Computed values

r2SCAN+rVV10 with HSE06 band edges gives the R-3m RbDyS2(10-14)/P3221 SiO2(10-10) heterojunction (remark: 4f levels left out) a valence band lineup (film measured from the substrate) of 4.53 eV and a conduction band lineup (film measured from the substrate) of -0.20 eV. r2SCAN+rVV10 with HSE06 band edges gives Fm-3m LiF(100) on P-3m1 MgAl2C2(0001) a valence band lineup (film measured from the substrate) of -6.70 eV and a conduction band lineup (film measured from the substrate) of 2.62 eV.